Calculated properties

MgSb2H2F14 (Pnma) / HSE06 / calculated Eg^dir: 7.30 eV / calculated band gap including spin-orbit coupling: 7.30 eV / calculated smallest same-k valence-to-conduction gap with SOC: 7.30 eV
W2Sb2O9 (Pbcn) / r2SCANh / calculated Eg^dir: 3.11 eV / calculated band gap including spin-orbit coupling: 3.00 eV / mass per unit volume: 7.01 g/cm³ / formation energy ΔEcp relative to the most competing phases: 18 meV/atom
Rb2KAgF6 (I4/m) / HSE06 / calculated Eg^dir: 3.08 eV
Rb2Ca2UO6 (C2/m) / HSE06 / calculated Eg^dir: 4.21 eV / calculated band gap including spin-orbit coupling: 3.89 eV / calculated smallest same-k valence-to-conduction gap with SOC: 3.89 eV